DFT results

At the DFT-LDA level, Mo1 Pd1 in Pmma, No. 51 shows a density of states within about 0.2 eV of the Fermi energy of 0.790 states/eV per atom and a ⟨vF⟩ of 3.857 10⁵ m/s.